{"formula": "As2SeS2", "sg": "P21", "xc": "r2SCAN+rVV10", "unit cell volume [Å³]": 254.3, "number of atoms in the cell": 10}
{"formula": "Be2Al4GeSiN8", "sg": "P1", "xc": "r2SCAN", "unit cell volume [Å³]": 153.4, "number of atoms in the cell": 16, "volume per atom [Å³]": 9.590}
{"formula": "Y4C5 (yttrium carbide)", "sg": "Pbam", "xc": "r2SCAN", "unit cell volume (18 atoms) [Å³]": 289.6, "volume per atom [Å³]": 16.09}
{"formula": "ordered Ga0.75Al0.25P", "sg": "I-42m", "xc": "HSE06", "unit cell volume [Å³]": 326.9, "number of atoms in the cell": 16, "volume per atom [Å³]": 20.43}
{"formula": "ordered In0.75Ga0.25AlO3", "sg": "R3", "xc": "PBEsol", "unit cell volume (hexagonal axes) [Å³]": 597.0, "number of atoms in the cell": 60}
{"formula": "bismuth oxytelluride (Bi2O2Te)", "sg": "I4/mmm", "xc": "LAK", "unit cell volume (10 atoms) [Å³]": 214.7}
{"formula": "Ga4BSb5", "sg": "R3m", "xc": "PBEsol", "unit cell volume (hexagonal axes) [Å³]": 789.5, "number of atoms in the cell": 30, "volume per atom [Å³]": 26.32}
{"formula": "Ni-Ti-Al compound Ni4Ti3Al", "sg": "Im-3m", "xc": "PBE", "unit cell volume (16 atoms) [Å³]": 212.7}
{"formula": "ordered W0.5Mo0.5Te2", "sg": "P-6m2", "xc": "rev-vdW-DF2", "unit cell volume [Å³]": 152.5, "number of atoms in the cell": 6}
{"formula": "carbon disulphide (CS2)", "sg": "R-3c", "xc": "rVV10", "unit cell volume (hexagonal axes, 72 atoms) [Å³]": 1815, "volume per atom [Å³]": 25.21}
{"formula": "Mg3Ir2RhIn3", "sg": "P-62m", "xc": "HSE06", "unit cell volume [Å³]": 156.6, "number of atoms in the cell": 9}
{"formula": "KInI2 (potassium indium iodide)", "sg": "P4/mmm", "xc": "r2SCAN", "unit cell volume [Å³]": 154.0, "number of formula units Z": 1}